First-principles data

1. Nb2CoRh5 (I4/mmm): DFT-HSE06 cell volume per atom 14 Å³/atom